DFT results

| crystal | space group | theory | result |
|---|---|---|---|
| PtPdGeSi | Pmn21 | HSE06 | unit cell volume (Z = 2) 123.8 Å³ |
| La3AlS6 | Cmc21 | HSE06+D3 | unit cell volume (Z = 4) 995.6 Å³ |
| CaCr₂O₆ (calcium chromium oxide) | C2/m, monoclinic | r2SCAN+U | cell volume 210.2 Å³; number of formula units Z 2 |
| intermetallic SrRuCuZn | R3m, rhombohedral | r²SCAN | unit cell volume (hexagonal axes, 12 atoms) 253.9 Å³ |
| intermetallic BaAg₂Zn₂ | Fmmm, orthorhombic | r²SCAN | volume of the conventional unit cell (Z = 4) 462.9 Å³; volume per atom 23.15 Å³ |
| intermetallic HfAl₂Mn₃ | P4/mmm, tetragonal | r2SCAN+rVV10 | conventional cell volume (Z = 1) 91.23 Å³ |
| GaTaO₄ (gallium tantalum oxide) | P3₁21, trigonal | LDA | volume of the conventional unit cell 304.5 Å³; number of atoms in the cell 18 |
| Ge2SeS | Cm | LDA | volume of the unit cell 505.8 Å³; number of atoms in the cell 24; volume per atom 21.08 Å³ |